We ran r2SCAN on Sb8 Ti5 (space group #98) and found that its DOS at the Fermi level is 0.45 per eV per atom.
When Ni2 Sc3 Y1 (space group #12) is calculated with r2SCAN, the DOS at the Fermi level is 0.72 per eV per atom.
When Hf1 Ni1 Pd1 (space group #38) is calculated with r2SCAN, the DOS at the Fermi level is 0.37 per eV per atom.
We ran r2SCAN+rVV10 on Ca1 Se8 Sr3 Y3 (space group #166) and found that its DOS at the Fermi level is 0.21 per eV per atom.
When Hg4 S3 Te1 (space group #31) is calculated with r2SCAN+rVV10, the DOS at the Fermi level is 0.004 per eV per atom.
When Pd7 Sc3 (space group #12) is calculated with r2SCAN, the DOS at the Fermi level is 0.35 per eV per atom.
We ran r2SCAN on Bi2 In1 Zr4 (space group #122) and found that its DOS at the Fermi level is 0.79 per eV per atom.
When Au5 La1 Pd6 (space group #71) is calculated with r2SCAN, the DOS at the Fermi level is 0.24 per eV per atom.
We ran r2SCAN on Rh4 Ru1 Ta5 (space group #123) and found that its DOS at the Fermi level is 0.81 per eV per atom.
We ran r2SCAN on Ag1 Al3 Ge2 La3 (space group #189) and found that its DOS at the Fermi level is 0.46 per eV per atom.
When Cu1 La2 Mg4 Ru1 (space group #38) is calculated with r2SCAN, the DOS at the Fermi level is 0.72 per eV per atom.
We ran r2SCAN on C1 Hf1 In1 Ti1 (space group #164) and found that its DOS at the Fermi level is 0.27 per eV per atom.
We ran r2SCAN on C1 V1 W1 (space group #156) and found that its DOS at the Fermi level is 0.45 per eV per atom.
When Fe3 Zr1 (space group #166) is calculated with r2SCAN, the DOS at the Fermi level is 0.41 per eV per atom.
We ran r2SCAN on As4 Ca2 Co3 (space group #115) and found that its DOS at the Fermi level is 0.49 per eV per atom.
When Sc3IrIn3Si2 (space group P-62m) is calculated with r2SCAN, the DOS at the Fermi level is 0.27 per eV per atom.
When Pd2 Rh1 Sb1 (space group #216) is calculated with r2SCAN, the DOS at the Fermi level is 0.57 per eV per atom.
When Mg3RhIn (space group Cmcm) is calculated with r2SCAN, the DOS at the Fermi level is 0.32 per eV per atom.
We ran r2SCAN on La2CoP (space group Amm2) and found that its DOS at the Fermi level is 0.47 per eV per atom.
We ran r2SCAN+rVV10 on Ta3Te4Se2 (space group P3m1) and found that its DOS at the Fermi level is 0.41 per eV per atom.
We ran r2SCAN on LaHfZn17 (space group R3m) and found that its DOS at the Fermi level is 0.18 per eV per atom.
We ran r2SCAN on Ca3RhAl3Si2 (space group P-62m) and found that its DOS at the Fermi level is 0.68 per eV per atom.
When Se3 Ta2 Te1 (space group #187) is calculated with r2SCAN+rVV10, the DOS at the Fermi level is 0.46 per eV per atom.
We ran r2SCAN on AuZn7 (space group Fm-3m) and found that its DOS at the Fermi level is 0.31 per eV per atom.